{"compound": "Ag5Te6", "space_group": "C2/m, no. 12", "method": "r²SCAN+rVV10", "Ag 4d PDOS at E_F (states/eV/Ag atom)": 0.15, "Te 5s PDOS at E_F (states/eV/Te atom)": 0.010, "Te 5p PDOS at E_F (states/eV/Te atom)": 0.85}
{"compound": "CaLaRh2Al4", "space_group": "Amm2", "method": "DFT-r2SCAN", "Ca 3d PDOS at E_F (states/eV/Ca atom)": 0.24, "La 5d PDOS at E_F (states/eV/La atom)": 0.52, "La 4f PDOS at E_F (states/eV/La atom)": 0.064, "Rh 4d PDOS at E_F (states/eV/Rh atom)": 0.30, "Al 3p PDOS at E_F (states/eV/Al atom)": 0.34}
{"compound": "C14 SrMg2", "space_group": "P63/mmc, no. 194", "method": "DFT-r2SCAN", "Sr 4d PDOS at E_F (states/eV/Sr atom)": 0.97}
{"compound": "Cu3Si", "space_group": "Cmmm, no. 65", "method": "DFT-r2SCAN", "Cu 3d PDOS at E_F (states/eV/Cu atom)": 0.085, "Si 3p PDOS at E_F (states/eV/Si atom)": 0.30}
{"compound": "DyRhSn", "space_group": "P-62m", "method": "DFT-r2SCAN", "Dy 5d PDOS at E_F (states/eV/Dy atom)": 0.56, "Rh 4d PDOS at E_F (states/eV/Rh atom)": 0.49, "Sn 5s PDOS at E_F (states/eV/Sn atom)": 0.014, "Sn 5p PDOS at E_F (states/eV/Sn atom)": 0.57}
{"compound": "Zr2TiAu", "space_group": "Ama2, no. 40", "method": "DFT-r2SCAN", "Zr 4d PDOS at E_F (states/eV/Zr atom)": 0.94, "Ti 3d PDOS at E_F (states/eV/Ti atom)": 1.16, "Au 5d PDOS at E_F (states/eV/Au atom)": 0.11}
{"compound": "La2Pd3AuSn2", "space_group": "P3m1", "method": "DFT-r2SCAN", "La 5d PDOS at E_F (states/eV/La atom)": 0.69, "La 4f PDOS at E_F (states/eV/La atom)": 0.073, "Pd 4d PDOS at E_F (states/eV/Pd atom)": 0.24, "Au 5d PDOS at E_F (states/eV/Au atom)": 0.089, "Sn 5s PDOS at E_F (states/eV/Sn atom)": 0.029, "Sn 5p PDOS at E_F (states/eV/Sn atom)": 0.74}
{"compound": "V6Mn5Ga", "space_group": "Immm", "method": "DFT-r2SCAN", "V 3d PDOS at E_F (states/eV/V atom)": 0.95, "Mn 3d PDOS at E_F (states/eV/Mn atom)": 0.33, "Ga 4s PDOS at E_F (states/eV/Ga atom)": 0.031, "Ga 4p PDOS at E_F (states/eV/Ga atom)": 0.27}
{"compound": "Ba4NiRh2Zn", "space_group": "P-6m2", "method": "r²SCAN+rVV10", "Ba 5d PDOS at E_F (states/eV/Ba atom)": 0.36, "Ni 3d PDOS at E_F (states/eV/Ni atom)": 0.23, "Rh 4d PDOS at E_F (states/eV/Rh atom)": 0.20, "Zn 3d PDOS at E_F (states/eV/Zn atom)": 0.003}
{"compound": "CaTa4O8", "space_group": "Cm, no. 8", "method": "DFT-r2SCAN", "Ca 3d PDOS at E_F (states/eV/Ca atom)": 0.043, "Ta 5d PDOS at E_F (states/eV/Ta atom)": 0.27, "O 2p PDOS at E_F (states/eV/O atom)": 0.032}
{"compound": "CeCoAl", "space_group": "C2/m, no. 12", "method": "DFT-r2SCAN", "Ce 5d PDOS at E_F (states/eV/Ce atom)": 0.49, "Ce 4f PDOS at E_F (states/eV/Ce atom)": 1.00, "Co 3d PDOS at E_F (states/eV/Co atom)": 0.38, "Al 3p PDOS at E_F (states/eV/Al atom)": 0.14}
{"compound": "Y2Ir3CuGa4", "space_group": "P-4m2", "method": "DFT-r2SCAN", "Y 4d PDOS at E_F (states/eV/Y atom)": 0.61, "Ir 5d PDOS at E_F (states/eV/Ir atom)": 0.54, "Cu 3d PDOS at E_F (states/eV/Cu atom)": 0.16, "Ga 4s PDOS at E_F (states/eV/Ga atom)": 0.055, "Ga 4p PDOS at E_F (states/eV/Ga atom)": 0.41}
{"compound": "Sc2Pt4AlSi", "space_group": "Amm2, no. 38", "method": "DFT-r2SCAN", "Sc 3d PDOS at E_F (states/eV/Sc atom)": 0.36, "Pt 5d PDOS at E_F (states/eV/Pt atom)": 0.13, "Al 3p PDOS at E_F (states/eV/Al atom)": 0.28, "Si 3p PDOS at E_F (states/eV/Si atom)": 0.23}
{"compound": "Nb4GaSi", "space_group": "P4/mcc, no. 124", "method": "DFT-r2SCAN", "Nb 4d PDOS at E_F (states/eV/Nb atom)": 0.85, "Ga 4s PDOS at E_F (states/eV/Ga atom)": 0.013, "Ga 4p PDOS at E_F (states/eV/Ga atom)": 0.092, "Si 3p PDOS at E_F (states/eV/Si atom)": 0.073}
{"compound": "Nb2BeB", "space_group": "Amm2", "method": "DFT-r2SCAN", "Nb 4d PDOS at E_F (states/eV/Nb atom)": 0.68, "B 2p PDOS at E_F (states/eV/B atom)": 0.084}
{"compound": "CoNi12Sb3", "space_group": "P4/mmm", "method": "DFT-r2SCAN", "Co 3d PDOS at E_F (states/eV/Co atom)": 1.70, "Ni 3d PDOS at E_F (states/eV/Ni atom)": 0.85, "Sb 5s PDOS at E_F (states/eV/Sb atom)": 0.018, "Sb 5p PDOS at E_F (states/eV/Sb atom)": 0.37}
{"compound": "Sr2ScGeS5", "space_group": "Cmc21", "method": "DFT-r2SCAN", "Sr 4d PDOS at E_F (states/eV/Sr atom)": 0.018, "Sc 3d PDOS at E_F (states/eV/Sc atom)": 0.14, "Ge 4s PDOS at E_F (states/eV/Ge atom)": 0.13, "Ge 4p PDOS at E_F (states/eV/Ge atom)": 0.045, "S 3p PDOS at E_F (states/eV/S atom)": 0.031}
{"compound": "Sc6MgZr", "space_group": "P4/mmm, no. 123", "method": "DFT-r2SCAN", "Sc 3d PDOS at E_F (states/eV/Sc atom)": 1.27, "Zr 4d PDOS at E_F (states/eV/Zr atom)": 1.36}
{"compound": "AgAu2Zn2", "space_group": "C2/m, no. 12", "method": "DFT-r2SCAN", "Ag 4d PDOS at E_F (states/eV/Ag atom)": 0.033, "Au 5d PDOS at E_F (states/eV/Au atom)": 0.054, "Zn 3d PDOS at E_F (states/eV/Zn atom)": 0.005}
{"compound": "Ag6ZnGa5", "space_group": "C2/m, no. 12", "method": "DFT-r2SCAN", "Ag 4d PDOS at E_F (states/eV/Ag atom)": 0.061, "Zn 3d PDOS at E_F (states/eV/Zn atom)": 0.008, "Ga 4s PDOS at E_F (states/eV/Ga atom)": 0.12, "Ga 4p PDOS at E_F (states/eV/Ga atom)": 0.36}
{"compound": "ThCr2Si2-type BaCo2As2", "space_group": "I4/mmm", "method": "DFT-r2SCAN", "Ba 5d PDOS at E_F (states/eV/Ba atom)": 0.45, "Co 3d PDOS at E_F (states/eV/Co atom)": 0.81, "As 4s PDOS at E_F (states/eV/As atom)": 0.021, "As 4p PDOS at E_F (states/eV/As atom)": 0.32}
{"compound": "Y3RuI3", "space_group": "P21/m", "method": "r²SCAN+rVV10", "Y 4d PDOS at E_F (states/eV/Y atom)": 0.43, "Ru 4d PDOS at E_F (states/eV/Ru atom)": 0.11, "I 5p PDOS at E_F (states/eV/I atom)": 0.033}
{"compound": "Cr2Fe3Rh4", "space_group": "C2/m, no. 12", "method": "DFT-r2SCAN", "Cr 3d PDOS at E_F (states/eV/Cr atom)": 0.87, "Fe 3d PDOS at E_F (states/eV/Fe atom)": 0.69, "Rh 4d PDOS at E_F (states/eV/Rh atom)": 0.57}
{"compound": "Ba2RhPt3As4", "space_group": "P-4m2, no. 115", "method": "DFT-r2SCAN", "Ba 5d PDOS at E_F (states/eV/Ba atom)": 0.42, "Rh 4d PDOS at E_F (states/eV/Rh atom)": 1.12, "Pt 5d PDOS at E_F (states/eV/Pt atom)": 0.40, "As 4s PDOS at E_F (states/eV/As atom)": 0.061, "As 4p PDOS at E_F (states/eV/As atom)": 0.45}